DFT results

When wurtzite-stannite Cu<sub>2</sub>GeHgS<sub>4</sub> (space group Pmn2<sub>1</sub>) is calculated with HSE06+SOC, the intrinsic electrical conductivity in the a direction divided by the relaxation time at 900 K is 0.0044 ×10¹⁸ per Ω m s, the undoped electrical conductivity over relaxation time along the b axis at 900 K is 0.0037 ×10¹⁸ per Ω m s and the intrinsic c-axis conductivity per unit relaxation time (σ<sub>c</sub>/τ) at T = 900 K is 0.0044 ×10¹⁸ per Ω m s.
We ran r²SCAN+SOC on barium disulfide (space group C2/c) and found that its ratio of electrical conductivity to relaxation time along the highest-conductivity axis at 900 K without doping is 0.00057 ×10¹⁸ per Ω m s, its second-largest principal value of intrinsic σ/τ at 900 K is 0.00016 ×10¹⁸ per Ω m s and its undoped σ/τ along the least conducting axis at 900 K is 2.1e-05 ×10¹⁸ per Ω m s.
When CaF<sub>4</sub>Pd (space group I4/mcm) is calculated with r²SCAN+SOC (remark: The undoped crystal's own electrons and holes change the coefficient by 10 μV/K or more up to 10¹⁹ per cm³ at 900 K, and the second set's often at heavier doping and lower temperature too. Those values, of which some even have their sign reversed, hang on the gap, and on giving electrons and holes the same relaxation time. r2SCAN usually makes a gap too narrow. HSE06 gives these bands a gap of 3.42 eV; The holes are so heavy that they may hop rather than move in bands, which the calculation assumes), the undoped conductivity σ divided by scattering time τ at 900 K is 0.0026 ×10¹⁸ per Ω m s.
We ran HSE06+SOC on AuGe2S2 (space group C2/m) and found that its undoped σ/τ along the least conducting axis at 300 K is 12 ×10¹⁸ per Ω m s, its undoped σ/τ along the least conducting axis at 600 K is 10 ×10¹⁸ per Ω m s and its undoped σ/τ along the least conducting axis at 900 K is 9.7 ×10¹⁸ per Ω m s.
When I-copper tungsten selenide is calculated with HSE06+SOC, the intrinsic electrical conductivity in the a direction divided by the relaxation time at 900 K is 0.00011 ×10¹⁸ per Ω m s and the intrinsic c-axis conductivity per unit relaxation time (σ<sub>c</sub>/τ) at T = 900 K is 5.4e-05 ×10¹⁸ per Ω m s.
We ran r²SCAN+SOC on L21 AlFe<sub>2</sub>Nb (remark: The undoped crystal's own electrons and holes change the coefficient by 10 μV/K or more up to 10¹⁸ per cm³ at 600 K and up to 10²⁰ at 900 K, and the second set's often at heavier doping and lower temperature too. Those values hang on the gap, and on giving electrons and holes the same relaxation time) and found that its undoped conductivity σ divided by scattering time τ at 300 K is 5.9e-05 ×10¹⁸ per Ω m s, its undoped conductivity σ divided by scattering time τ at 600 K is 0.053 ×10¹⁸ per Ω m s and its undoped conductivity σ divided by scattering time τ at 900 K is 0.73 ×10¹⁸ per Ω m s.
We ran r²SCAN+SOC on cadmium orthotellurate (space group R-3) (remark: The undoped crystal's own electrons and holes change the coefficient by 10 μV/K or more up to 10¹⁸ per cm³ at 900 K, and the second set's often at heavier doping and lower temperature too. Those values hang on the gap, and on giving electrons and holes the same relaxation time. r2SCAN usually makes a gap too narrow. HSE06 gives these bands a gap of 2.44 eV) and found that its undoped conductivity σ divided by scattering time τ at 900 K is 0.0036 ×10¹⁸ per Ω m s.
We ran HSE06+SOC on As<sub>2</sub>InK<sub>2</sub>Na (space group Ibam) and found that its undoped conductivity σ divided by scattering time τ at 900 K is 0.0016 ×10¹⁸ per Ω m s.
We ran HSE06+SOC on zirconium diiodide (space group Pmn2<sub>1</sub>) and found that its intrinsic electrical conductivity in the a direction divided by the relaxation time at 600 K is 0.043 ×10¹⁸ per Ω m s, its intrinsic electrical conductivity in the a direction divided by the relaxation time at 900 K is 0.68 ×10¹⁸ per Ω m s, its undoped electrical conductivity over relaxation time along the b axis at 600 K is 0.015 ×10¹⁸ per Ω m s, its undoped electrical conductivity over relaxation time along the b axis at 900 K is 0.18 ×10¹⁸ per Ω m s, its intrinsic c-axis conductivity per unit relaxation time (σ<sub>c</sub>/τ) at T = 600 K is 0.011 ×10¹⁸ per Ω m s and its intrinsic c-axis conductivity per unit relaxation time (σ<sub>c</sub>/τ) at T = 900 K is 0.12 ×10¹⁸ per Ω m s.
When Sb<sub>2</sub>SrZn<sub>2</sub> (space group P-3m1) is calculated with r²SCAN+SOC (remark: The undoped crystal's own electrons and holes change the coefficient by 10 μV/K or more up to 10²⁰ per cm³ at 300 K, up to 10²⁰ at 600 K and up to 10²⁰ at 900 K, and the second set's often at heavier doping and lower temperature too. Those values, of which some even have their sign reversed, hang on the overlap, and on giving electrons and holes the same relaxation time. r2SCAN can close a real gap. HSE06 gives these bands a gap of 0.13 eV), the undoped conductivity σ divided by scattering time τ at 300 K is 7.0 ×10¹⁸ per Ω m s, the undoped conductivity σ divided by scattering time τ at 600 K is 9.7 ×10¹⁸ per Ω m s and the undoped conductivity σ divided by scattering time τ at 900 K is 13 ×10¹⁸ per Ω m s.
We ran r²SCAN+SOC on Ge<sub>2</sub>Li<sub>7</sub> (space group Cmmm) (remark: The undoped crystal's own electrons and holes change the coefficient by 10 μV/K or more up to 10²¹ per cm³ at 300 K, up to 10²¹ at 600 K and up to 10²¹ at 900 K, and the second set's often at heavier doping and lower temperature too. Those values, of which some even have their sign reversed, hang on the overlap, and on giving electrons and holes the same relaxation time. r2SCAN can close a real gap. HSE06 gives these bands no gap) and found that its undoped conductivity σ divided by scattering time τ at 300 K is 130 ×10¹⁸ per Ω m s, its undoped conductivity σ divided by scattering time τ at 600 K is 120 ×10¹⁸ per Ω m s and its undoped conductivity σ divided by scattering time τ at 900 K is 120 ×10¹⁸ per Ω m s.
When GaNi<sub>2</sub>SbZr<sub>2</sub> (space group I-42d) is calculated with HSE06+SOC, the intrinsic electrical conductivity in the a direction divided by the relaxation time at 600 K is 0.017 ×10¹⁸ per Ω m s, the intrinsic electrical conductivity in the a direction divided by the relaxation time at 900 K is 0.31 ×10¹⁸ per Ω m s, the intrinsic c-axis conductivity per unit relaxation time (σ<sub>c</sub>/τ) at T = 600 K is 0.013 ×10¹⁸ per Ω m s and the intrinsic c-axis conductivity per unit relaxation time (σ<sub>c</sub>/τ) at T = 900 K is 0.25 ×10¹⁸ per Ω m s.